S [C2/m] by rev-vdW-DF2 → unit cell volume 373.0 Å³, number of atoms in the cell 16, volume per atom 23.31 Å³
Li2MnSe2 [Ibam, no. 72] by r2SCAN+rVV10 → volume of the unit cell (Z = 4) 389.4 Å³
O3PbSn [Cmcm, no. 63] by r2SCAN+rVV10 → cell volume 277.1 Å³, number of formula units Z 4, volume per atom 13.86 Å³
LiMg2Sn2 [I4/mmm] by r²SCAN → unit-cell volume (Z = 2) 230.2 Å³